Task: estimate the r2SCAN+rVV10 result for Ba2In2As2P in C2/m.
Answer: electric field gradient (EFG) V$_{zz}$ at barium nuclei -5.97 ×10²¹ V/m², Ba quadrupolar asymmetry parameter η$_Q$ 0.28, absolute value of eQV_zz/h at the barium nucleus 34.1 MHz, highest Ba NQR frequency 17.3 MHz, electric field gradient (EFG) V$_{zz}$ at indium nuclei -5.11 ×10²¹ V/m² and In quadrupolar asymmetry parameter η$_Q$ 0.47

Task: estimate the r²SCAN result for monoclinic BiSc$_4$PSe$_2$ in P2/m.
Answer: electric field gradient (EFG) V$_{zz}$ at bismuth nuclei 5.74 ×10²¹ V/m², Bi quadrupolar asymmetry parameter η$_Q$ 0.45, absolute value of eQV_zz/h at the bismuth nucleus 58.5 MHz, highest Bi NQR frequency 9.60 MHz, electric field gradient (EFG) V$_{zz}$ at phosphorus nuclei -0.35 ×10²¹ V/m² and P quadrupolar asymmetry parameter η$_Q$ 0.84

Q: What does r2SCAN+rVV10 give for monoclinic LaCa$_2$SrTe$_4$ in P2/m?
A: The electric field gradient (EFG) V$_{zz}$ at strontium nuclei is -0.35 ×10²¹ V/m², the Sr quadrupolar asymmetry parameter η$_Q$ is 0.11, the absolute value of eQV_zz/h at the strontium nucleus is 2.57 MHz, the highest Sr NQR frequency is 0.428 MHz, the electric field gradient (EFG) V$_{zz}$ at lanthanum nuclei is -0.71 ×10²¹ V/m² and the La quadrupolar asymmetry parameter η$_Q$ is 0.64.

Q: What does r²SCAN give for orthorhombic InTi$_2$ in Cmcm?
A: The electric field gradient (EFG) V$_{zz}$ at indium nuclei is 11.9 ×10²¹ V/m², the In quadrupolar asymmetry parameter η$_Q$ is 0.22, the absolute value of eQV_zz/h at the indium nucleus is 222 MHz and the highest In NQR frequency is 36.8 MHz.

Q: What does r²SCAN give for monoclinic ZnY$_4$SeS$_2$ in P2/m?
A: The electric field gradient (EFG) V$_{zz}$ at zinc nuclei is 5.00 ×10²¹ V/m², the Zn quadrupolar asymmetry parameter η$_Q$ is 0.24, the absolute value of eQV_zz/h at the zinc nucleus is 14.8 MHz, the highest Zn NQR frequency is 4.38 MHz, the electric field gradient (EFG) V$_{zz}$ at selenium nuclei is 3.70 ×10²¹ V/m² and the Se quadrupolar asymmetry parameter η$_Q$ is 0.59.

Q: What does r²SCAN give for tetragonal InZn$_4$Ag$_4$ in I4/mmm?
A: The electric field gradient (EFG) V$_{zz}$ at silver nuclei is -0.43 ×10²¹ V/m², the Ag quadrupolar asymmetry parameter η$_Q$ is 0.56, the electric field gradient (EFG) V$_{zz}$ at zinc nuclei is -0.87 ×10²¹ V/m², the Zn quadrupolar asymmetry parameter η$_Q$ is 0.29, the absolute value of eQV_zz/h at the zinc nucleus is 2.57 MHz and the highest Zn NQR frequency is 0.760 MHz.

Q: What does r²SCAN give for tetragonal Rh$_3$Fe in I4/mmm?
A: The electric field gradient (EFG) V$_{zz}$ at iron nuclei is -0.33 ×10²¹ V/m² and the Fe quadrupolar asymmetry parameter η$_Q$ is 0.00.

Q: What does r²SCAN give for MnCaP2 in Pnma?
A: The electric field gradient (EFG) V$_{zz}$ at calcium nuclei is 0.82 ×10²¹ V/m², the Ca quadrupolar asymmetry parameter η$_Q$ is 0.31, the absolute value of eQV_zz/h at the calcium nucleus is 0.804 MHz, the highest Ca NQR frequency is 0.171 MHz, the electric field gradient (EFG) V$_{zz}$ at manganese nuclei is 2.59 ×10²¹ V/m² and the Mn quadrupolar asymmetry parameter η$_Q$ is 0.15.

Task: estimate the r²SCAN result for tetragonal Pd$_{15}$VMg$_4$ in P4/mmm.
Answer: electric field gradient (EFG) V$_{zz}$ at vanadium nuclei 0.18 ×10²¹ V/m², V quadrupolar asymmetry parameter η$_Q$ 0.00, absolute value of eQV_zz/h at the vanadium nucleus 0.227 MHz and highest V NQR frequency 0.049 MHz

Q: What does r²SCAN give for tetragonal Pt$_3$MgLa$_2$Si$_4$ in P$\bar{4}$m2?
A: The electric field gradient (EFG) V$_{zz}$ at lanthanum nuclei is 5.25 ×10²¹ V/m², the La quadrupolar asymmetry parameter η$_Q$ is 0.32, the absolute value of eQV_zz/h at the lanthanum nucleus is 26.1 MHz, the highest La NQR frequency is 5.54 MHz, the electric field gradient (EFG) V$_{zz}$ at magnesium nuclei is -0.83 ×10²¹ V/m² and the Mg quadrupolar asymmetry parameter η$_Q$ is 0.00.

Q: What does r²SCAN give for CaSc3Al8 in P3m1?
A: The electric field gradient (EFG) V$_{zz}$ at calcium nuclei is -0.42 ×10²¹ V/m², the Ca quadrupolar asymmetry parameter η$_Q$ is 0.00, the absolute value of eQV_zz/h at the calcium nucleus is 0.416 MHz and the highest Ca NQR frequency is 0.089 MHz.

Task: estimate the r²SCAN result for orthorhombic InAuCa in Pnma.
Answer: electric field gradient (EFG) V$_{zz}$ at calcium nuclei 1.33 ×10²¹ V/m², Ca quadrupolar asymmetry parameter η$_Q$ 0.19, absolute value of eQV_zz/h at the calcium nucleus 1.31 MHz, highest Ca NQR frequency 0.280 MHz, electric field gradient (EFG) V$_{zz}$ at indium nuclei 7.36 ×10²¹ V/m² and In quadrupolar asymmetry parameter η$_Q$ 0.68